Simulation summary

According to GGA-PBEsol, Y3ScIn4 [P4/mmm] has a unit cell volume (8 atoms) of 195.9 Å³.

According to r²SCAN, Cu3Sb8Y4 [I-42m, No. 121] has a cell volume of 720.6 Å³ and a number of formula units Z of 2.

At the PET-OMat-S (machine-learned potential) level, NbTa10V [C2/m, No. 12] shows a unit cell volume of 430.2 Å³ and a number of formula units Z of 2.

According to PET-OMat-S (machine-learned potential), Lu2Ni3Si5 [Ibam, No. 72] has a cell volume V (Z = 4) of 584.4 Å³.